Q: What does DFT-r2SCAN give for Zr in place of Co at the interface of CoSi2(001) on Si(001), with half a plane of Co (0.84×10¹⁴ per cm²) (remark: another sort of site lies lower; an idealized interface; this method failed its lab check)?
A: The ΔSBH for electrons (doped − undoped) is -0.28 eV.

Task: estimate the DFT-HSE06 result for substitutional Al on the Si site at the CoSi2(001)/Si(001) interface, sevenfold structure (1.69×10¹⁴ cm⁻²) (remark: another sort of site lies lower; an idealized interface; the same calculation in r2SCAN failed its lab check).
Answer: ΔSBH for electrons (doped − undoped) 0.04 eV

Q: What does DFT-r2SCAN give for Al_Si substitutional impurity at the NiSi2(111)∥Si(111) interface, type-B orientation (0.49×10¹⁴ cm⁻²) (remark: the Fermi level reaches a band edge; an idealized interface; this method failed its lab check)?
A: The ΔSBH for electrons (doped − undoped) is 0.02 eV.

Task: estimate the DFT-r2SCAN result for Ge in place of In at the interface of TiN(001) on InP(001) (0.72×10¹⁴ per cm²) (remark: a nearly equal site gives another shift; the Fermi level reaches a band edge; an idealized interface; this method failed its lab check on Si and Ge).
Answer: ΔSBH for electrons (doped − undoped) -0.06 eV

Q: What does DFT-r2SCAN give for Mg-for-Ga substitution at the Ag/GaAs interface, Ag(110) on GaAs(110) (2.2×10¹⁴ cm⁻²) (remark: an idealized interface; this method failed its lab check on Si and Ge)?
A: The ΔSBH for electrons (doped − undoped) is 0.14 eV.

Task: estimate the DFT-r2SCAN result for ZrSi2(010)/Si(001) contact with Al dopant atoms on interfacial Si sites (0.42×10¹⁴ cm⁻²) (remark: an idealized interface; this method failed its lab check).
Answer: ΔSBH for electrons (doped − undoped) 0.02 eV